r²SCAN+U run on BiFeSbO6 (space group P-3) finished: volume of the unit cell (Z = 2) = 224.6 Å³
DFT-PBEsol run on PTeY₂ (space group R-3m, #166) finished: volume of the unit cell (hexagonal axes) = 299.0 Å³, number of formula units Z = 3
DFT (r2SCAN) run on C₂HfZr₂ (space group R-3m, #166) finished: volume of the unit cell (hexagonal axes, 15 atoms) = 231.2 Å³
DFT (r2SCAN) run on Au₄Ti₃Zn₂ (space group C2/m, #12) finished: volume of the unit cell (18 atoms) = 293.6 Å³
vdW-DF2 run on HfSnS3Se (space group Pm) (remark: doubtful: this method may have relaxed the cell to another structure than the given one) finished: volume of the unit cell = 161.3 Å³, number of atoms in the cell = 6, volume per atom = 26.89 Å³
DFT (r2SCAN) run on Ti2InPb (space group P4/mmm) finished: volume of the unit cell (4 atoms) = 81.12 Å³
DFT (r2SCAN) run on N₈Ti₅Zr (space group Cmmm, #65) finished: volume of the unit cell (28 atoms) = 301.3 Å³
r²SCAN+rVV10 run on WIr (space group I41/amd) finished: volume of the unit cell (8 atoms) = 118.9 Å³
r²SCAN+rVV10 run on BiIO₂Sr (space group Pnma, #62) finished: volume of the unit cell = 454.4 Å³, number of formula units Z = 4, volume per atom = 22.72 Å³
DFT-PBEsol run on Hg₃SeTe₄Zn₂ (space group R3m, #160) finished: volume of the unit cell (hexagonal axes) = 920.2 Å³, number of atoms in the cell = 30, volume per atom = 30.67 Å³
PET-MAD-S 1.6 (machine-learned potential) run on O₂Si (space group P1, #1) finished: volume of the unit cell (12 atoms) = 204.5 Å³
DFT (r2SCAN) run on AlH₆NaRb₂ (space group Fm-3m, #225) finished: volume of the unit cell = 566.4 Å³, number of formula units Z = 4
DFT (r2SCAN) run on NaGdO2 (space group I41/amd) finished: volume of the unit cell = 226.1 Å³, number of formula units Z = 4
DFT (r2SCAN) run on Hf2ON2 (space group P1) finished: volume of the unit cell (Z = 8) = 507.6 Å³
MACE-MPA-0 (machine-learned potential) run on HfTaCoSi2 (space group I-4m2) finished: volume of the unit cell (Z = 2) = 153.5 Å³
hybrid DFT (HSE06) run on double perovskite Cl₆Cs₂CuSb finished: volume of the unit cell (40 atoms) = 1156 Å³